First-principles data

WNi₄Pd₃ (#139) by r2SCAN meta-GGA -> unscreened free-carrier plasma energy ħω_p 3.64 eV, smallest eigenvalue of the unscreened plasma frequency tensor 3.20 eV, localized surface plasmon resonance quality factor −ε1/ε2 at 633 nm 0.25, solar absorptance of an opaque sample 30 %, T_lum (film thickness 10 nm) 13 %, width of the hyperbolic frequency range 0.00 eV
LaNi2GaN (Cmcm) by r2SCAN meta-GGA -> Vzz(N) 2.81 ×10²¹ V/m², asymmetry parameter of the electric field gradient at N 0.27, magnitude of e²qQ/h at the N site 1.39 MHz, highest N NQR frequency 1.14 MHz
Mg₂SnBi (#1), 119Sn Mössbauer spectroscopy by r2SCAN+rVV10 -> mean isomer shift δ with respect to CaSnO₃ or SnO₂ 2.11 mm/s
Ti₃IrS₆ (#148) by r2SCAN meta-GGA -> Drude plasma frequency 2.63 eV, Fermi-surface rms average of vF 3.10 ×10⁵ m/s, figure of merit ρ0λ 22.9 ×10⁻¹⁶ Ω m², ħω_p,min 2.20 eV, max. plasma freq. 2.82 eV, ρλ product along the best axis 20.1 ×10⁻¹⁶ Ω m²